Y₂OSe₂ (Ibam) was studied in r2SCAN, where its unit-cell volume (20 atoms) equals 426.4 Å³.
VFeF₆ (Fm3̄m) was studied in r2SCAN (remark: not the ground state), where its unit-cell volume (32 atoms) equals 458.9 Å³ and its volume per atom equals 14.34 Å³.
Within r2SCAN, Au₂Cs₃Br (P4/mmm) is found to have a unit-cell volume (Z = 1) of 238.5 Å³.
Ba4SnGe3O12 (P1) was studied in HSE06, where its unit-cell volume equals 349.6 Å³ and its number of formula units Z equals 1.
Within r²SCAN+rVV10, PdSeS (Pca21) is found to have a unit-cell volume of 246.1 Å³ and a number of atoms in the cell of 12.
ZnNiH3 (Pm-3m) was studied in HSE06, where its unit-cell volume equals 35.27 Å³ and its number of atoms in the cell equals 5.
Zr5TiSn2 (I4/mmm) was studied in r2SCAN, where its unit-cell volume equals 345.7 Å³ and its number of formula units Z equals 2.
Within GFN1-xTB (tight binding), AlB5N6 (P3m1) is found to have a unit-cell volume (12 atoms) of 81.14 Å³ and a volume per atom of 6.762 Å³.